Calculated properties

crystal & symmetry & method & total magnetic moment per formula unit [Bohr magnetons] \\
\hline
B2W & P-6m2 & r²SCAN & 0.00 \\